r2SCAN+rVV10 gives K3TlTh2Se6 in #12 a Tl-site Vzz of 10.2 ×10²¹ V/m², an asymmetry parameter of the electric field gradient at Tl of 0.39, a Th-site Vzz of 13.6 ×10²¹ V/m², an asymmetry parameter of the electric field gradient at Th of 0.58, a Th quadrupolar coupling magnitude of 1020 MHz and a max. NQR freq. (Th) of 289 MHz. r2SCAN+U gives CsK2UF6 in #146 a Cs-site Vzz of 5.82 ×10²¹ V/m², an asymmetry parameter of the electric field gradient at Cs of 0.00, a Cs quadrupolar coupling magnitude of 0.483 MHz and a max. NQR freq. (Cs) of 0.104 MHz. r2SCAN predicts that Sc2CuSe in #63 has a Cu-site Vzz of -4.83 ×10²¹ V/m², an asymmetry parameter of the electric field gradient at Cu of 0.45, a Cu quadrupolar coupling magnitude of 25.7 MHz, a max. NQR freq. (Cu) of 13.3 MHz, a Se-site Vzz of 1.05 ×10²¹ V/m² and an asymmetry parameter of the electric field gradient at Se of 0.66. r2SCAN predicts that ScPtGa2 in #63 has a Sc-site Vzz of -2.97 ×10²¹ V/m², an asymmetry parameter of the electric field gradient at Sc of 0.91, a Sc quadrupolar coupling magnitude of 15.8 MHz, a max. NQR freq. (Sc) of 3.08 MHz, a Ga-site Vzz of 3.13 ×10²¹ V/m² and an asymmetry parameter of the electric field gradient at Ga of 0.12. r2SCAN gives LiP4N7 in Pmn21 a Li-site Vzz of 0.182 ×10²¹ V/m², an asymmetry parameter of the electric field gradient at Li of 0.18, a Li quadrupolar coupling magnitude of 0.176 MHz and a max. NQR freq. (Li) of 0.089 MHz. r2SCAN gives Cr3Si-type Mo3Al a Mo-site Vzz of 11.2 ×10²¹ V/m², an asymmetry parameter of the electric field gradient at Mo of 0.00, a Mo quadrupolar coupling magnitude of 5.96 MHz, a max. NQR freq. (Mo) of 1.79 MHz and an Al-site Vzz of 0.00 ×10²¹ V/m². r2SCAN+U gives Mg2Mn(PO4)2 in #14 a Mg-site Vzz of 1.33 ×10²¹ V/m², an asymmetry parameter of the electric field gradient at Mg of 0.10, a Mg quadrupolar coupling magnitude of 6.40 MHz, a max. NQR freq. (Mg) of 1.92 MHz, a Mn-site Vzz of 3.77 ×10²¹ V/m² and an asymmetry parameter of the electric field gradient at Mn of 0.49. r2SCAN predicts that Mn4AlGe in Pmc21 has an Al-site Vzz of 1.66 ×10²¹ V/m², an asymmetry parameter of the electric field gradient at Al of 0.85, an Al quadrupolar coupling magnitude of 5.90 MHz, a max. NQR freq. (Al) of 1.60 MHz, a Ge-site Vzz of -2.68 ×10²¹ V/m² and an asymmetry parameter of the electric field gradient at Ge of 0.27. r2SCAN predicts that Ti2NiPd9 in #123 has a Ti-site Vzz of -0.22 ×10²¹ V/m², an asymmetry parameter of the electric field gradient at Ti of 0.08, a Ti quadrupolar coupling magnitude of 1.34 MHz, a max. NQR freq. (Ti) of 0.286 MHz, a Ni-site Vzz of 2.36 ×10²¹ V/m² and an asymmetry parameter of the electric field gradient at Ni of 0.77. r2SCAN+rVV10 gives Ag5BiTe6 in #12 a Bi-site Vzz of 3.42 ×10²¹ V/m², an asymmetry parameter of the electric field gradient at Bi of 1, a Bi quadrupolar coupling magnitude of 34.9 MHz and a max. NQR freq. (Bi) of 5.31 MHz. r2SCAN predicts that ScHfZnGa in #99 has a Ga-site Vzz of -3.12 ×10²¹ V/m², an asymmetry parameter of the electric field gradient at Ga of 0.00, a Ga quadrupolar coupling magnitude of 12.9 MHz and a max. NQR freq. (Ga) of 6.44 MHz. r2SCAN gives SrRhGa3 in #107 a Sr-site Vzz of 4.09 ×10²¹ V/m², an asymmetry parameter of the electric field gradient at Sr of 0.00, a Sr quadrupolar coupling magnitude of 30.2 MHz, a max. NQR freq. (Sr) of 5.03 MHz, a Rh-site Vzz of 0.43 ×10²¹ V/m² and an asymmetry parameter of the electric field gradient at Rh of 0.00. r2SCAN predicts that bismuth metasilicate in #36 has a Bi-site Vzz of -48.2 ×10²¹ V/m², an asymmetry parameter of the electric field gradient at Bi of 0.42, a Bi quadrupolar coupling magnitude of 491 MHz, a max. NQR freq. (Bi) of 80.7 MHz, a Si-site Vzz of -4.08 ×10²¹ V/m² and an asymmetry parameter of the electric field gradient at Si of 0.54. r2SCAN+rVV10 predicts that KAg2NbBr8 in #2 has a K-site Vzz of -1.68 ×10²¹ V/m², an asymmetry parameter of the electric field gradient at K of 0.76, a K quadrupolar coupling magnitude of 2.44 MHz, a max. NQR freq. (K) of 1.34 MHz, an Ag-site Vzz of -6.38 ×10²¹ V/m² and an asymmetry parameter of the electric field gradient at Ag of 0.98. r2SCAN predicts that CuFe2Se4 in Fd-3m has a Se-site Vzz of 2.93 ×10²¹ V/m² and an asymmetry parameter of the electric field gradient at Se of 0.80. r2SCAN gives Ca2CuSi in #11 a Cu-site Vzz of -8.30 ×10²¹ V/m², an asymmetry parameter of the electric field gradient at Cu of 0.82, a Cu quadrupolar coupling magnitude of 44.1 MHz, a max. NQR freq. (Cu) of 24.4 MHz, a Si-site Vzz of 1.82 ×10²¹ V/m² and an asymmetry parameter of the electric field gradient at Si of 0.75. r2SCAN gives Mg2FeRuGe2 in #72 a Ru-site Vzz of 5.36 ×10²¹ V/m², an asymmetry parameter of the electric field gradient at Ru of 0.90, a Ru quadrupolar coupling magnitude of 59.6 MHz, a max. NQR freq. (Ru) of 16.0 MHz, a Ge-site Vzz of -3.25 ×10²¹ V/m² and an asymmetry parameter of the electric field gradient at Ge of 0.76. r2SCAN predicts that silver(I) selenide in #63 has a Se-site Vzz of 8.59 ×10²¹ V/m² and an asymmetry parameter of the electric field gradient at Se of 0.25. r2SCAN gives NbV2B4 in Immm a Nb-site Vzz of 3.45 ×10²¹ V/m², an asymmetry parameter of the electric field gradient at Nb of 0.20, a Nb quadrupolar coupling magnitude of 26.7 MHz, a max. NQR freq. (Nb) of 4.44 MHz, a V-site Vzz of -1.97 ×10²¹ V/m² and an asymmetry parameter of the electric field gradient at V of 0.32. r2SCAN gives Sc3Cu4Ga2 in #164 a Ga-site Vzz of -2.71 ×10²¹ V/m², an asymmetry parameter of the electric field gradient at Ga of 0.00, a Ga quadrupolar coupling magnitude of 11.2 MHz and a max. NQR freq. (Ga) of 5.60 MHz. r2SCAN predicts that RhPdGaAl in P4mm has a Ga-site Vzz of -2.70 ×10²¹ V/m², an asymmetry parameter of the electric field gradient at Ga of 0.00, a Ga quadrupolar coupling magnitude of 11.2 MHz, a max. NQR freq. (Ga) of 5.59 MHz, an Al-site Vzz of -0.04 ×10²¹ V/m² and an asymmetry parameter of the electric field gradient at Al of 0.00. r2SCAN gives SrMgAuSn2 in #119 a Sr-site Vzz of 1.40 ×10²¹ V/m², an asymmetry parameter of the electric field gradient at Sr of 0.00, a Sr quadrupolar coupling magnitude of 10.3 MHz, a max. NQR freq. (Sr) of 1.72 MHz, a Mg-site Vzz of -0.95 ×10²¹ V/m² and an asymmetry parameter of the electric field gradient at Mg of 0.00. r2SCAN gives LaRh2SnP in #129 a La-site Vzz of -4.36 ×10²¹ V/m², an asymmetry parameter of the electric field gradient at La of 0.00, a La quadrupolar coupling magnitude of 21.7 MHz, a max. NQR freq. (La) of 4.65 MHz, a Sn-site Vzz of -2.17 ×10²¹ V/m² and an asymmetry parameter of the electric field gradient at Sn of 0.00. r2SCAN predicts that Y3Mg4Cu2 in #12 has a Cu-site Vzz of 2.55 ×10²¹ V/m², an asymmetry parameter of the electric field gradient at Cu of 0.94, a Cu quadrupolar coupling magnitude of 13.6 MHz and a max. NQR freq. (Cu) of 7.71 MHz.